Compound & Space group & Theory & Remark & Total magnetic moment [μB/formula unit] \\
\hline
MgPbMn$_{2}$Te$_{4}$ & R3m & HSE12s & not the ground state & 10.0 \\
zinc chloride & P$\bar{3}$m1 & r²SCAN+rVV10 & - & 0.00 \\
FeCoNi$_{2}$ & R$\bar{3}$m & r2SCAN & another spin order may be lower & 5.92 \\
CaF2-type nickel disilicide & - & revTPSS & - & 0.00 \\
Ge3Te2O12 & P-6 & HSE06 & - & 0.00 \\
Lu$_{2}$ScAu$_{2}$ & P4/mbm & LDA & - & 0.00 \\
Ti3NiGa2 & P4/mmm & r2SCAN & - & 0.00 \\
IrCoCuAl & F$\bar{4}$3m & SOGGA11 & another spin order may be lower & 1.09 \\
Fe2MnAl & I4/mmm & r2SCAN & - & 0.00 \\
YIn(BO3)2 & R-3 & HSE06 & - & 0.00 \\
NiPtS$_{2}$ & P4/mbm & r²SCAN+rVV10 & - & 0.00 \\
rubidium hexafluorophosphate & Pa$\bar{3}$ & r2SCAN & - & 0.00 \\